Crystal & Symmetry & System & Functional & Remark & Result \\
\hline
monoclinic ZrPN3 & C2/c & p-type transport & HSE06 + SOC & - & thermopower at 600 K for a doping level of 1e+18 cm⁻³ 655 uV/K; thermopower at 600 K for a doping level of 1e+19 cm⁻³ 457 uV/K; thermopower at 600 K for a doping level of 1e+20 cm⁻³ 264 uV/K; thermopower at 600 K for a doping level of 1e+21 cm⁻³ 100 uV/K \\
orthorhombic sodium tetrachlorogallate & P212121 & electrons in the conduction band & r2SCAN + SOC & - & thermopower at 600 K for a doping level of 1e+18 cm⁻³ -514 uV/K; thermopower at 600 K for a doping level of 1e+19 cm⁻³ -318 uV/K; thermopower at 600 K for a doping level of 1e+20 cm⁻³ -141 uV/K \\
tetragonal hafnium titanium platinum antimonide Hf2TiPt4Sb4 & I-42m & p-type transport & r2SCAN + SOC & The undoped crystal's own electrons and holes change the coefficient by 10 μV/K or more up to 10¹⁸ per cm³ at 900 K, and the second set's often at heavier doping and lower temperature too. Those values hang on the gap, and on giving electrons and holes the same relaxation time. HSE06 gives these bands a gap of 1.19 eV & thermopower at 600 K for a doping level of 1e+18 cm⁻³ 658 uV/K; thermopower at 600 K for a doping level of 1e+19 cm⁻³ 460 uV/K; thermopower at 600 K for a doping level of 1e+20 cm⁻³ 266 uV/K; thermopower at 600 K for a doping level of 1e+21 cm⁻³ 102 uV/K \\
orthorhombic SrCaC2O6 & Pmc21 & electrons in the conduction band & HSE06 + SOC & - & thermopower at 600 K for a doping level of 1e+18 cm⁻³ -595 uV/K; thermopower at 600 K for a doping level of 1e+19 cm⁻³ -398 uV/K; thermopower at 600 K for a doping level of 1e+20 cm⁻³ -212 uV/K; thermopower at 600 K for a doping level of 1e+21 cm⁻³ -87 uV/K \\
wurtz-stannite CdCu2SiS4 & - & electrons in the conduction band & HSE06 + SOC & - & thermopower at 600 K for a doping level of 1e+18 cm⁻³ -403 uV/K; thermopower at 600 K for a doping level of 1e+19 cm⁻³ -213 uV/K; thermopower at 600 K for a doping level of 1e+20 cm⁻³ -73 uV/K \\
monoclinic guanidinium tribromocadmate & C2/c & electrons in the conduction band & r2SCAN + SOC & - & thermopower at 600 K for a doping level of 1e+18 cm⁻³ -490 uV/K; thermopower at 600 K for a doping level of 1e+19 cm⁻³ -295 uV/K; thermopower at 600 K for a doping level of 1e+20 cm⁻³ -123 uV/K \\
rhombohedral bismuth tin selenide Bi2SnSe4 & R-3m & electrons in the conduction band & HSE06 + SOC & - & thermopower at 600 K for a doping level of 1e+18 cm⁻³ -34 uV/K; thermopower at 600 K for a doping level of 1e+19 cm⁻³ -154 uV/K; thermopower at 600 K for a doping level of 1e+20 cm⁻³ -78 uV/K \\
kurgantaite SrCaB5O9Cl·H2O & - & p-type transport & HSE06 + SOC & - & thermopower at 600 K for a doping level of 1e+18 cm⁻³ 759 uV/K; thermopower at 600 K for a doping level of 1e+19 cm⁻³ 561 uV/K; thermopower at 600 K for a doping level of 1e+20 cm⁻³ 362 uV/K; thermopower at 600 K for a doping level of 1e+21 cm⁻³ 163 uV/K \\
rhombohedral gallium(II) telluride & R3m & p-type transport & r2SCAN + SOC & The undoped crystal's own electrons and holes change the coefficient by 10 μV/K or more up to 10¹⁸ per cm³ at 600 K and up to 10¹⁹ at 900 K, and the second set's often at heavier doping and lower temperature too. Those values hang on the gap, and on giving electrons and holes the same relaxation time. r2SCAN usually makes a gap too narrow. HSE06 gives these bands a gap of 0.87 eV & thermopower at 600 K for a doping level of 1e+18 cm⁻³ 426 uV/K; thermopower at 600 K for a doping level of 1e+19 cm⁻³ 259 uV/K; thermopower at 600 K for a doping level of 1e+20 cm⁻³ 105 uV/K \\
tetragonal Mg4Te3Se & P-4m2 & p-type transport & HSE06 + SOC & - & thermopower at 600 K for a doping level of 1e+18 cm⁻³ 634 uV/K; thermopower at 600 K for a doping level of 1e+19 cm⁻³ 437 uV/K; thermopower at 600 K for a doping level of 1e+20 cm⁻³ 253 uV/K; thermopower at 600 K for a doping level of 1e+21 cm⁻³ 108 uV/K \\
xenotime-type scandium orthophosphate & - & electrons in the conduction band & r2SCAN + SOC & - & thermopower at 600 K for a doping level of 1e+18 cm⁻³ -864 uV/K; thermopower at 600 K for a doping level of 1e+19 cm⁻³ -666 uV/K; thermopower at 600 K for a doping level of 1e+20 cm⁻³ -467 uV/K; thermopower at 600 K for a doping level of 1e+21 cm⁻³ -267 uV/K \\
monoclinic CaBaSiS4 & P21/m & electrons in the conduction band & HSE06 + SOC & - & thermopower at 600 K for a doping level of 1e+18 cm⁻³ -557 uV/K; thermopower at 600 K for a doping level of 1e+19 cm⁻³ -360 uV/K; thermopower at 600 K for a doping level of 1e+20 cm⁻³ -175 uV/K; thermopower at 600 K for a doping level of 1e+21 cm⁻³ -53 uV/K \\